First-principles data

formula  space group  method  result
orthorhombic ZnSb  Pbca  r2SCAN+rVV10  volume of the unit cell 384.8 Å³; number of atoms in the cell 16; volume per atom 24.05 Å³
Mn₄Be₃Si₃O₁₂S  P-43n  HSEsol  volume of the unit cell 555.7 Å³; number of atoms in the cell 46
SnZnNa₂S₄  I-42m  PET-MAD-S 1.6 (machine-learned potential)  volume of the unit cell 397.0 Å³; number of atoms in the cell 16
SnTi₃Ho  P-3  DFT (r2SCAN)  volume of the unit cell 243.2 Å³; number of formula units Z 2
VTiSi₂  Pmm2  DFT (r2SCAN)  volume of the unit cell 217.8 Å³; number of formula units Z 4
Ca₅Sb₂Te₂  Cmce  r2SCAN+rVV10  volume of the unit cell (36 atoms) 1118 Å³
K2AgF3  P-3m1  PBEsol0  volume of the unit cell 101.6 Å³; number of atoms in the cell 6
K2OsBr4Cl2  C2/m  r2SCAN+rVV10  volume of the unit cell 506.9 Å³; number of atoms in the cell 18; volume per atom 28.16 Å³